Simulation summary

Task: estimate the SevenNet-0 (machine-learned potential) result for rutile MgF2.
Answer: unit cell volume 67.73 Å³, number of formula units Z 2 and volume per atom 11.29 Å³

Q: What does r2SCAN meta-GGA give for Mn6Co5Ge (space group Cmmm)?
A: The unit cell volume (Z = 2) is 290.9 Å³.

Q: What does PET-OMat-S (machine-learned potential) give for YNi2P2 (space group I4/mmm)?
A: The unit cell volume (10 atoms) is 140.6 Å³.

Q: What does PET-OMAD-S (machine-learned potential) give for RbLaO2 (space group R-3m)?
A: The unit cell volume (hexagonal axes) is 230.5 Å³, the number of atoms in the cell is 12 and the volume per atom is 19.21 Å³.

Task: estimate the AM05 result for MoAu3 (space group R-3m).
Answer: unit cell volume (hexagonal axes) 197.0 Å³ and number of atoms in the cell 12

Q: What does r2SCAN meta-GGA give for Ti4SiN2 (space group Cmcm)?
A: The unit cell volume is 338.2 Å³ and the number of formula units Z is 4.

Task: estimate the r2SCAN meta-GGA result for SrAlON (space group Pca21).
Answer: unit cell volume (16 atoms) 227.7 Å³

Q: What does r2SCAN+rVV10 give for Na2AgPaBr8 (space group P2/m)?
A: The unit cell volume is 382.6 Å³, the number of atoms in the cell is 12 and the volume per atom is 31.88 Å³.

Q: What does GGA-PBEsol give for InBPSb (space group Pmm2)?
A: The unit cell volume (4 atoms) is 84.40 Å³.

Q: What does GGA-PBE give for Al2PAs (space group R3m)?
A: The unit cell volume (hexagonal axes) is 266.5 Å³ and the number of formula units Z is 3.

Task: estimate the HSE06 hybrid DFT result for AgB3O5 (space group P2_12_12_1).
Answer: unit cell volume 426.6 Å³ and number of atoms in the cell 36

Q: What does r2SCAN meta-GGA give for LiS (space group P6_3/mmc)?
A: The unit cell volume is 130.1 Å³, the number of atoms in the cell is 8 and the volume per atom is 16.26 Å³.

Q: What does GGA-PBE give for In4SbP3 (space group P-43m)?
A: The unit cell volume (8 atoms) is 230.4 Å³.

Task: estimate the r2SCAN meta-GGA result for Ti3NbIr (space group P-1).
Answer: unit cell volume (10 atoms) 161.6 Å³

Q: What does MACE-MPA-0+D3(BJ) (machine-learned potential) give for Bi3SbO2S4 (space group Cm)?
A: The unit cell volume (Z = 2) is 440.8 Å³ and the volume per atom is 22.04 Å³.

Q: What does GGA-PBEsol give for SrCaAg (space group Cmcm)?
A: The unit cell volume (Z = 4) is 390.5 Å³.

Q: What does r2SCAN meta-GGA give for Ni2Cu3Zn3 (space group Pmmm)?
A: The unit cell volume is 93.92 Å³ and the number of atoms in the cell is 8.

Q: What does HSE06 hybrid DFT give for Ca3MgC6 (space group Pm)?
A: The unit cell volume is 158.4 Å³ and the number of formula units Z is 1.

Task: estimate the r2SCAN meta-GGA result for Tl3InSb2Te2Se4 (space group P-3m1).
Answer: unit cell volume 360.2 Å³, number of atoms in the cell 12 and volume per atom 30.02 Å³

Q: What does r2SCAN meta-GGA give for LaYAlSi (space group Amm2)?
A: The unit cell volume (Z = 2) is 205.1 Å³ and the volume per atom is 25.64 Å³.

Q: What does optPBE-vdW give for BaMgAu2Zn (space group F222)?
A: The unit cell volume (Z = 4) is 494.4 Å³ and the volume per atom is 24.72 Å³.

Task: estimate the PET-OMAD-S (machine-learned potential) result for MgCd4Te5 (space group I-4m2).
Answer: unit cell volume 681.5 Å³ and number of formula units Z 2

Q: What does r2SCAN meta-GGA give for BaCa3Rh6Cu2 (space group R3m)?
A: The unit cell volume (hexagonal axes, 36 atoms) is 644.9 Å³ and the volume per atom is 17.91 Å³.

Task: estimate the PET-OMAD-S (machine-learned potential) result for α-VIr (space group Cmmm).
Answer: unit cell volume (8 atoms) 106.8 Å³

Q: What does GGA-PBEsol give for AlSc2GaN4 (space group I4/mmm)?
A: The unit cell volume is 163.2 Å³, the number of formula units Z is 2 and the volume per atom is 10.20 Å³.

Task: estimate the r2SCAN+U result for Li2MnCrO4 (space group C2/c).
Answer: unit cell volume 286.1 Å³, number of formula units Z 4 and volume per atom 8.940 Å³

Q: What does MACE-MPA-0 (machine-learned potential) give for ordered Ta0.5Nb0.5N (space group P-6)?
A: The unit cell volume (12 atoms) is 135.8 Å³.

Q: What does r2SCAN+D4 give for Cd2Hg3ZnS6 (space group Cm)?
A: The unit cell volume (Z = 2) is 584.7 Å³.

Q: What does PET-OMat-S (machine-learned potential) give for S (space group P4/mmm)?
A: The unit cell volume is 17.23 Å³ and the number of atoms in the cell is 1.

Task: estimate the GGA-PBEsol result for NaClF (space group I4/mmm).
Answer: unit cell volume 205.2 Å³ and number of formula units Z 4

Q: What does r2SCAN+rVV10 give for SrCaMgGeSiO7 (space group P21)?
A: The unit cell volume (Z = 2) is 325.7 Å³.

Q: What does DFT-LDA give for Janus SnSSe (space group P3m1)?
A: The unit cell volume (3 atoms) is 70.02 Å³ and the volume per atom is 23.34 Å³.